formula & space group & functional & powder d$_{eff}$ [pm/V] & largest nonlinear optical coefficient d with fundamental and second harmonic polarised in the same direction [pm/V] & Miller's delta [pm/V] \\
\hline
YAgTeSe & P21 & r2SCAN meta-GGA & 26.1 & 51.5 & 0.052 \\
strontium hexafluoroaurate(V) (SrAu$_2$F$_{12}$) & P$\bar{4}$m2 & r2SCAN meta-GGA & 0.39 & 0.53 & 0.121 \\
F$_2$La$_2$SSe & P4mm & r2SCAN meta-GGA & 2.19 & 2.56 & 0.024 \\
Ge$_3$O$_9$RbTa & P$\bar{6}$c2 & r2SCAN meta-GGA & 0.10 & 0.14 & 0.012 \\
glycine sodium nitrate (Na(C$_2$H$_5$O$_2$N)(NO$_3$)) & Cc & r2SCAN meta-GGA & 0.45 & 0.92 & 0.221 \\
Cd$_2$SSe$_2$Zn & Cmc2$_1$ & r2SCAN meta-GGA & 10.3 & 19.3 & 0.079 \\
huntite-type terbium aluminium borate & - & r2SCAN meta-GGA & 1.28 & 1.85 & 0.140 \\